{"formula": "AgSr₂F₆", "sg": "Cmce", "xc": "r2SCAN", "cell volume V [Å³]": 564.5, "number of formula units Z": 4}
{"formula": "Pd₂LiSb", "sg": "Fm-3m", "xc": "HSE06", "cell volume V [Å³]": 250.2, "number of formula units Z": 4, "volume per atom [Å³]": 15.64}
{"formula": "Cu₄Sr₃", "sg": "R-3m", "xc": "r²SCAN+rVV10", "cell volume V (hexagonal axes) [Å³]": 560.5, "number of formula units Z": 3}
{"formula": "Ni₂₁Lu₂B₆", "sg": "Fm-3m", "xc": "PBE", "cell volume V (Z = 4) [Å³]": 1195}
{"formula": "Hf2TiSnS8", "sg": "C2/m", "xc": "r²SCAN+D3(BJ)", "cell volume V (Z = 2) [Å³]": 525.3}
{"formula": "RuCoCa₂O₆", "sg": "P2₁/c", "xc": "r2SCAN", "cell volume V (Z = 2) [Å³]": 214.2}
{"formula": "WMoZr₃", "sg": "Cmcm", "xc": "PBEsol", "remark": "doubtful: it relaxed to a cell whose proportions differ from the given one's by over 8%", "cell volume V [Å³]": 379.8, "number of atoms in the cell": 20}
{"formula": "bismuth vanadate (BiVO₄)", "sg": "P2₁/c", "xc": "r2SCAN", "cell volume V [Å³]": 595.7, "number of formula units Z": 8, "volume per atom [Å³]": 12.41}